[HSEsol] triclinic InCdAg3Au4 (space group P-1), P-1 atomic arrangement with 67% mixed pairs: calculated band gap = 0.00 eV
[DFT-HSE06] trigonal Au2CaBaP2 (space group P-3m1): calculated band gap with spin-orbit coupling = 0.00 eV